Sr₃GaP₃(100) surface in Cmce, No. 64, terminated by 2 Sr, with 2 P beneath by r²SCAN+rVV10 => perpendicular relaxation of the outermost strontium atoms away from the slab's central plane -0.07 Å
Fe2Al3 in I4/mmm, (103) surface, ending in half a plane of Al over Fe by r²SCAN => perpendicular relaxation of the outermost aluminum atoms away from the slab's central plane -0.12 Å